DFT results

| Compound | Space group | Theory | Cell volume (hexagonal axes) [Å³] | Number of atoms in the cell |
|---|---|---|---|---|
| rhombohedral K2FBr | R-3m, #166 | r2SCAN meta-GGA | 315.9 | 12 |